Simulation summary

formula	space group	method	remark	result
MgCdZn4Se6	P3m1	DFT (PBEsol)	-	volume of the conventional unit cell (12 atoms) 287.1 Å³; volume per atom 23.93 Å³
Sc4SbTe4	C2/m, no. 12	r2SCAN meta-GGA	-	volume of the conventional unit cell (18 atoms) 504.3 Å³
AlBe2Pt5Sc2	P4/mbm, no. 127	r2SCAN meta-GGA	-	volume of the conventional unit cell 289.2 Å³; number of atoms in the cell 20
PbHfSc	P4/nmm, no. 129	r2SCAN meta-GGA	-	volume of the conventional unit cell (Z = 2) 143.5 Å³
TiTaN2	P-6, no. 174	rev-vdW-DF2	-	volume of the conventional unit cell 131.0 Å³; number of formula units Z 3
PdNi3CaB	P6/mmm, no. 191	r2SCAN meta-GGA	-	volume of the conventional unit cell (Z = 2) 156.7 Å³
V4CuO11	Cm, no. 8	HSE06 hybrid DFT	-	volume of the conventional unit cell (Z = 2) 383.4 Å³
InZr4AgC2	P-6m2, no. 187	AM05	-	volume of the conventional unit cell 139.5 Å³; number of atoms in the cell 8
Pb8C7Ge	P3m1, no. 156	rev-vdW-DF2	-	volume of the conventional unit cell 325.1 Å³; number of formula units Z 1; volume per atom 20.32 Å³
BaSeS	Cmcm, no. 63	r²SCAN+rVV10	-	volume of the conventional unit cell 362.0 Å³; number of formula units Z 4; volume per atom 30.17 Å³
Ta2TiN3	P63/mmc	r²SCAN+SOC	-	volume of the conventional unit cell 125.2 Å³; number of atoms in the cell 12
Mn5Si3-type Zr5Si3	-	SevenNet-l3i5 (machine-learned potential)	-	volume of the conventional unit cell (16 atoms) 310.8 Å³; volume per atom 19.43 Å³
CrBi2CuO6	C2/m, no. 12	SOGGA	doubtful	volume of the conventional unit cell (Z = 2) 236.2 Å³
TlPt2S3	P63mc	r²SCAN+rVV10	-	volume of the conventional unit cell 517.7 Å³; number of formula units Z 4
V2In2N	R-3m	HSE06 hybrid DFT	-	volume of the conventional unit cell (hexagonal axes) 233.7 Å³; number of atoms in the cell 15
trigonal selenium	P3221, no. 154	PBE+D3(BJ)	-	volume of the conventional unit cell 73.22 Å³; number of atoms in the cell 3
LuCuSi	P63mc	DFT (PBEsol)	-	volume of the conventional unit cell (Z = 2) 99.78 Å³
AlHf4C2As	P-6m2, no. 187	PET-OMat-S (machine-learned potential)	-	volume of the conventional unit cell (8 atoms) 130.7 Å³; volume per atom 16.34 Å³
BaZn2O3	Immm	DFT-LDA	-	volume of the conventional unit cell 152.3 Å³; number of atoms in the cell 12
zirconium dioxide	Pca21, no. 29	rigid-ion Morse (force field)	-	volume of the conventional unit cell 136.9 Å³; number of formula units Z 4
ScGe2GaTe5	P3m1, no. 156	optPBE-vdW	-	volume of the conventional unit cell (9 atoms) 265.5 Å³
TaNbW2	Pm	DFT (PBEsol)	-	volume of the conventional unit cell 65.87 Å³; number of formula units Z 1
δ-zirconium dihydride	-	DFT-LDA	-	volume of the conventional unit cell (12 atoms) 106.2 Å³
Al4PbSnO8	Pm, no. 6	DFT (PBEsol)	-	volume of the conventional unit cell (Z = 1) 197.8 Å³